Mg3NF3 in Pm-3m, +1.2% biaxial strain in the (111) plane / HSE06@PBE / calculated energy gap 5.0 eV